{"formula": "NbPdCu₂", "sg": "Pmmn", "xc": "DFT-r2SCAN", "interband contribution to ε2 at 0.5 eV": 37, "interband contribution to ε2 at 0.75 eV": 27, "interband contribution to ε2 at 1 eV": 30, "interband contribution to ε2 at 1.25 eV": 34, "interband contribution to ε2 at 1.5 eV": 34, "interband contribution to ε2 at 2 eV": 26}
{"formula": "Y₅PtZn₄", "sg": "P4/mmm", "xc": "DFT-r2SCAN", "interband contribution to ε2 at 3 eV": 12, "interband contribution to ε2 at 5 eV": 6.4}
{"formula": "V₂AuAl", "sg": "I4/mmm", "xc": "DFT-r2SCAN", "interband contribution to ε2 at 0.5 eV": 28, "interband contribution to ε2 at 0.75 eV": 22, "interband contribution to ε2 at 1 eV": 19, "interband contribution to ε2 at 1.25 eV": 20, "interband contribution to ε2 at 1.5 eV": 16, "interband contribution to ε2 at 2 eV": 19}
{"formula": "fcc La", "xc": "DFT-r2SCAN", "interband contribution to ε2 at 3 eV": 7.2, "interband contribution to ε2 at 5 eV": 2.7}
{"formula": "Nb₂CoPd", "sg": "P4/mmm", "xc": "DFT-r2SCAN", "interband contribution to ε2 at 0.5 eV": 65, "interband contribution to ε2 at 0.75 eV": 47, "interband contribution to ε2 at 1 eV": 43, "interband contribution to ε2 at 1.25 eV": 45, "interband contribution to ε2 at 1.5 eV": 40, "interband contribution to ε2 at 2 eV": 26}
{"formula": "Ga₅Al₆", "sg": "C2/m", "xc": "DFT-r2SCAN", "interband contribution to ε2 at 0.5 eV": 261, "interband contribution to ε2 at 0.75 eV": 148, "interband contribution to ε2 at 1 eV": 95, "interband contribution to ε2 at 1.25 eV": 69, "interband contribution to ε2 at 1.5 eV": 47, "interband contribution to ε2 at 2 eV": 23}
{"formula": "Ba₂PtAu₆Zn", "sg": "C2/m", "xc": "DFT-r2SCAN", "interband contribution to ε2 at 0.5 eV": 48, "interband contribution to ε2 at 0.75 eV": 34, "interband contribution to ε2 at 1 eV": 26, "interband contribution to ε2 at 1.25 eV": 19, "interband contribution to ε2 at 1.5 eV": 15, "interband contribution to ε2 at 2 eV": 13}
{"formula": "SrMg₆Sn₆", "sg": "Immm", "xc": "DFT-r2SCAN", "interband contribution to ε2 at 0.5 eV": 81, "interband contribution to ε2 at 0.75 eV": 47, "interband contribution to ε2 at 1 eV": 37, "interband contribution to ε2 at 1.25 eV": 30, "interband contribution to ε2 at 1.5 eV": 30, "interband contribution to ε2 at 2 eV": 33}
{"formula": "Ce₂Ni₂₁B₆", "sg": "Fm3̄m", "xc": "DFT-r2SCAN", "interband contribution to ε2 at 3 eV": 14, "interband contribution to ε2 at 5 eV": 7.9}
{"formula": "Mg5AgIn4", "sg": "P4/mmm", "xc": "DFT-r2SCAN", "interband contribution to ε2 at 3 eV": 6.0, "interband contribution to ε2 at 5 eV": 1.2}
{"formula": "BaZnGa₆", "sg": "P4/mmm", "xc": "DFT-r2SCAN", "interband contribution to ε2 at 3 eV": 20, "interband contribution to ε2 at 5 eV": 5.0}
{"formula": "Y₂Ni₃CuSi₄", "sg": "P4̄m2", "xc": "DFT-r2SCAN", "interband contribution to ε2 at 0.5 eV": 42, "interband contribution to ε2 at 0.75 eV": 31, "interband contribution to ε2 at 1 eV": 31, "interband contribution to ε2 at 1.25 eV": 20, "interband contribution to ε2 at 1.5 eV": 13, "interband contribution to ε2 at 2 eV": 11}
{"formula": "KCuSe₃", "sg": "C2/c", "xc": "r2SCAN+rVV10", "interband contribution to ε2 at 3 eV": 6.0, "interband contribution to ε2 at 5 eV": 3.7}
{"formula": "CaAg₂Zn₂", "sg": "I4/mmm", "xc": "DFT-r2SCAN", "interband contribution to ε2 at 0.5 eV": 137, "interband contribution to ε2 at 0.75 eV": 58, "interband contribution to ε2 at 1 eV": 28, "interband contribution to ε2 at 1.25 eV": 26, "interband contribution to ε2 at 1.5 eV": 17, "interband contribution to ε2 at 2 eV": 6.6}
{"formula": "Ti₄AuSiN₂", "sg": "P6̄m2", "xc": "DFT-r2SCAN", "interband contribution to ε2 at 3 eV": 12, "interband contribution to ε2 at 5 eV": 9.2}
{"formula": "Ca2MgBiN", "sg": "P4/mmm", "xc": "DFT-r2SCAN", "interband contribution to ε2 at 3 eV": 12, "interband contribution to ε2 at 5 eV": 11}